Compound  Symmetry  Method  Electronic DOS at the Fermi energy [per eV per atom]
Ti₂Pd₃Sb  C2/m  DFT (r2SCAN)  0.76